DFT results

formula, space group, system, theory, remark, result, experiment
Li3Zn2PtO6, C2/m, -, DFT-r2SCAN, -, Pt-projected spin moment magnitude from a calculation with spin-orbit coupling 0.17 μ_B; total spin mag. moment incl. SO coupling 0.63 μB per formula unit, -
Y3NiIn3Si2, P31m, "point defect Ni_{In}[0], calculated in a cell of 27 atoms", N12, -, mean density of states in a window of roughly ±0.4 eV centred on E_F 0.476 states/eV per atom, -
Al25B9Si5.1O61 glass, -, -, r²SCAN with HSE06's shift, a learned potential made the glass, theoretical optical band gap E_g from the Tauc plot 6.099 eV; real part of the refractive index at 633 nm 1.612, -
BaPt2ZnSn, I-4m2, -, DFT-r2SCAN, -, second-order elastic constant C11 110 GPa; second-order elastic constant C12 63.5 GPa; second-order elastic constant C13 80.2 GPa; second-order elastic constant C33 122 GPa; second-order elastic constant C44 32.3 GPa; second-order elastic constant C66 9.6 GPa, -
ZrO2(001) (P4_2/nmc)/Ge(100) (Fd-3m) interface, -, -, r²SCAN+rVV10, -, work of interfacial separation 0.81 J m-2; shortest interatomic distance across the interface 1.93 Å; interface dipole -0.10 eV, -
C15 ScIr2(100) surface, -, terminated by half a layer of Ir over Sc, DFT-r2SCAN, -, change in distance of the outermost Ir atoms from the slab midplane on relaxation -0.13 Å, -
Zr4NiP, P4/mcc, -, DFT-r2SCAN, -, interband imaginary permittivity ε″ at 0.5 eV 93; interband imaginary permittivity ε″ at 0.75 eV 64; interband imaginary permittivity ε″ at 1 eV 48; interband imaginary permittivity ε″ at 1.25 eV 31; interband imaginary permittivity ε″ at 1.5 eV 26; interband imaginary permittivity ε″ at 2 eV 23, -
scheelite-type NaReO4, -, -, r²SCAN+rVV10, -, total magnetic moment per atom 0.00 μ_B/atom, -
ScPt5As, P4/mmm, -, OFR2, -, formation energy from the elements -0.77 eV/atom, -
La7In3, Immm, -, DFT-r2SCAN, -, interband imaginary permittivity ε″ at 3 eV 11; interband imaginary permittivity ε″ at 5 eV 5.5, -
"Mg(0001) (P6_3/mmc) contact to InGaN2(010) (Pmc2_1) [wurtzite (10-10)], lattice match 3", -, -, r²SCAN+rVV10 with HSE06 band edges, this method failed a lab check: a barrier's change between two metals on one substrate, electron barrier height 0.00650 eV; hole barrier height 1.59 eV, -
ZnS, R3m, -, B3LYP, -, theoretical band gap 3.39 eV, ZnS (phase not stated): band gap = 3.6 eV (bulk)
Nb2MnFe, Fm-3m, -, DFT-r2SCAN, -, interband imaginary permittivity ε″ at 0.5 eV 71; interband imaginary permittivity ε″ at 0.75 eV 47; interband imaginary permittivity ε″ at 1 eV 45; interband imaginary permittivity ε″ at 1.25 eV 36; interband imaginary permittivity ε″ at 1.5 eV 39; interband imaginary permittivity ε″ at 2 eV 39, -
"P6/mmm YB2(11-20) on I4/m Nb5Se4(100), fit 2", -, -, r²SCAN+rVV10, -, work of interfacial separation 1.29 J m-2; shortest interatomic distance across the interface 2.13 Å; ΔΦ (YB2 relative to Nb5Se4) -1.05 eV, -
Cd4HgSeTe4, I-4, -2.4% uniaxial strain along [110], DFT-PBEsol, -, volume 32.7 Å³/atom, -
BaPd2Si, P6_3/mmc, -, DFT-r2SCAN, -, Ba 5p electron count per atom (filled states) 6.0; occupied Ba 5p band centre relative to E_F -13.89 eV; Pd 4d electron count per atom (filled states) 9.4; occupied Pd 4d band centre relative to E_F -3.35 eV; Si 3p electron count per atom (filled states) 3.1; occupied Si 3p band centre relative to E_F -3.10 eV, -
Ti3Zn2Ga, P4/mmm, -, DFT-r2SCAN, -, minimum Ti–Zn interatomic distance 2.78 Å; shortest Ga–Ga distance 2.80 Å, -
FeNbS5, P2_1/m, -, r²SCAN+rVV10, -, square root of the a-axis mean-square displacement of S at 298 K 0.103 Å; r.m.s. amplitude of vibration of sulfur parallel to the b axis at 298 K 0.091 Å; 298 K rms displacement ⟨u_c²⟩^(1/2) of sulfur atoms 0.102 Å, -
ordered In0.25Al0.75Sb, Cm, -, DFT-r2SCAN, -, lowest q = 0 optical phonon frequency ν_opt (minus sign if imaginary) 43.35 cm^-1, -
MnCoPd3Ni3, P4mm, "Ti substituting for Mn, 1 in 4", DFT-PBEsol, -, substitutional energy -1.69 eV, -
RaHfAs2, R-3m, -, r²SCAN+rVV10, -, minimum Hf–As interatomic distance 2.77 Å; minimum Ra–As interatomic distance 3.32 Å, -
Ruddlesden-Popper Ca4Ti3O10(010) surface, -, terminated by 3 O over 2 Ca, DFT-r2SCAN, -, occupied surface-state energy relative to the VBM 0.21 eV; direction-averaged surface stress (tensile positive) 0.5 N/m, -
ordered Hg0.5Cd0.25Zn0.25S, I-42m, point defect Cr_{Zn}, r²SCAN with HSE06 band edges, further charges may be stable, transition level ε(2+/+) measured from the VBM 0.58 eV; transition level ε(2+/+) measured down from the CBM 0.79 eV; transition level ε(+/0) measured from the VBM 1.17 eV; donor ionization energy (+/0) 0.20 eV, -
ZrNb2Si2, P4/mbm, -, DFT-r2SCAN, -, interband imaginary permittivity ε″ at 3 eV 17; interband imaginary permittivity ε″ at 5 eV 11, -